DFT results

MnSb2F8 (space group C2/m) by r2SCAN+U+rVV10 and HSE06 => frequency of the strongest IR mode 320 cm-1, IR intensity of the most intense mode 959 km/mol, total infrared absorption intensity 3957 km/mol, maximum polar LO phonon wavenumber 596 cm-1
antiferroelectric Pb2MgWO6 by r²SCAN => frequency of the strongest IR mode 238 cm-1, IR intensity of the most intense mode 1727 km/mol, total infrared absorption intensity 10540 km/mol, maximum polar LO phonon wavenumber 867 cm-1
Tm(OH)2Cl (space group P2_1/m) by r2SCAN+rVV10 and r2SCAN => frequency of the strongest IR mode 3687 cm-1, IR intensity of the most intense mode 867 km/mol, total infrared absorption intensity 3062 km/mol, maximum polar LO phonon wavenumber 3714 cm-1
In2SnSe5 (space group P1) by r2SCAN+rVV10 and r2SCAN => frequency of the strongest IR mode 232 cm-1, IR intensity of the most intense mode 161 km/mol, total infrared absorption intensity 1312 km/mol, maximum polar LO phonon wavenumber 266 cm-1